{"compound": "ordered Hf0.25Zr0.5Ti0.25O2", "space_group": "Cmm2", "system": "-4.5% (001) biaxial strain, out-of-plane dimension fixed", "method": "DFT-PBEsol", "orientationally averaged effective hole mass (harmonic average) [m_0]": 1.857, "strain energy [meV atom⁻¹]": 80.48, "⟨σ∥⟩ (tension positive) [GPa]": -25.89}
{"compound": "CaHI", "space_group": "P4/nmm", "method": "HSE06+D3", "net magnetic moment μ [μB/atom]": 0.00}